rhombohedral Cs3InF4 [R3m]
functional: HSE06
conventional cell volume (hexagonal axes): 656.6 Å³
number of formula units Z: 3

La4BiAs2Te [P2/m]
functional: PBEsol
conventional cell volume (8 atoms): 248.5 Å³

monoclinic Rb3Bi2NpTe6 [C2/m]
functional: r²SCAN+rVV10
conventional cell volume: 923.5 Å³
number of formula units Z: 2

orthorhombic Ni4GeSi [Pmn2_1]
functional: PBEsol
conventional cell volume: 132.7 Å³
number of formula units Z: 2

monoclinic CoPdNi4 [C2/m]
functional: SevenNet-l3i5 (machine-learned potential)
conventional cell volume (Z = 2): 140.0 Å³

orthorhombic Sc6Cd5Si [Cmmm]
functional: r2SCAN
conventional cell volume (Z = 2): 505.2 Å³
volume per atom: 21.05 Å³

monoclinic Zr3TiMo2N6 [C2/m]
functional: PBEsol
conventional cell volume: 264.4 Å³
number of formula units Z: 2

Sc2InGaN4 [C2/m]
functional: r2SCAN
conventional cell volume (16 atoms): 180.5 Å³

hexagonal GdPr2Ni6Zn9 [P6/mmm]
functional: PBE+U
conventional cell volume (Z = 1): 291.1 Å³
volume per atom: 16.17 Å³

tetragonal SrLaPd2 [P4/mmm]
functional: GAM
conventional cell volume: 110.0 Å³
number of atoms in the cell: 4

monoclinic PtBr3 [C2/c]
functional: PET-OMat-S+D3(BJ) (machine-learned potential)
conventional cell volume (32 atoms): 856.7 Å³

monoclinic NaInAs [C2/m]
functional: PET-MAD-S 1.6 (machine-learned potential)
conventional cell volume: 300.0 Å³
number of formula units Z: 4
volume per atom: 25.00 Å³